{"compound": "NbIr3", "space_group": "Pm-3m", "system": "+3% uniaxial strain along [111]", "method": "hybrid DFT (HSE06)", "minimum optical phonon frequency ω_min at the Γ point (imaginary modes negative) [cm^-1]": 114.6}
{"compound": "monoclinic Cs2Cd2SPo2", "space_group": "C2/m", "system": "+3% uniaxial strain parallel to [001]", "method": "hybrid DFT (HSE06)", "minimum optical phonon frequency ω_min at the Γ point (imaginary modes negative) [cm^-1]": 30.26}
{"compound": "tetragonal In7NP6", "space_group": "I-4m2", "method": "DFT (PBEsol)", "minimum optical phonon frequency ω_min at the Γ point (imaginary modes negative) [cm^-1]": 40.49}
{"compound": "monoclinic AsNO", "space_group": "Cc", "method": "hybrid DFT (HSE06)", "minimum optical phonon frequency ω_min at the Γ point (imaginary modes negative) [cm^-1]": 179.8}
{"compound": "tetragonal BaCaW2O8", "space_group": "I-4m2", "system": "at the lattice parameters of BaSrW2O8", "method": "DFT (PBEsol)", "minimum optical phonon frequency ω_min at the Γ point (imaginary modes negative) [cm^-1]": -52.83}
{"compound": "rhombohedral KClF6", "space_group": "R-3", "system": "+0.75% uniaxial strain parallel to [11-20]", "method": "DFT (PBEsol)", "minimum optical phonon frequency ω_min at the Γ point (imaginary modes negative) [cm^-1]": 36.82, "average ε∞": 2.441, "n∞ (orientational average)": 1.562}
{"compound": "monoclinic IO2F", "space_group": "Cc", "system": "(010) biaxial strain, ε = +3%", "method": "HSE06+D3(BJ)", "remark": "doubtful: it relaxed to a cell whose proportions differ from the given one's by over 8%", "minimum optical phonon frequency ω_min at the Γ point (imaginary modes negative) [cm^-1]": 83.99}
{"compound": "monoclinic PdPt3Se4", "space_group": "C2/m", "method": "DFT (PBEsol)", "minimum optical phonon frequency ω_min at the Γ point (imaginary modes negative) [cm^-1]": 16.50}
{"compound": "tetragonal AuPd4", "space_group": "I4/mmm", "method": "DFT (LDA)", "minimum optical phonon frequency ω_min at the Γ point (imaginary modes negative) [cm^-1]": 108.9}
{"compound": "cubic NaYOsH6", "space_group": "F-43m", "method": "DFT (r2SCAN)", "minimum optical phonon frequency ω_min at the Γ point (imaginary modes negative) [cm^-1]": 154.9, "average ε∞": 4.827, "n∞ (orientational average)": 2.197, "extraordinary minus ordinary refractive index": 0.000}
{"compound": "orthorhombic Sc2HfN3", "space_group": "Immm", "method": "MACE-MPA-0 (machine-learned potential)", "minimum optical phonon frequency ω_min at the Γ point (imaginary modes negative) [cm^-1]": 165.3}
{"compound": "Cu3AsS4", "space_group": "I-42m", "system": "+3% uniaxial strain along [100]", "method": "DFT (PBEsol)", "minimum optical phonon frequency ω_min at the Γ point (imaginary modes negative) [cm^-1]": 73.83}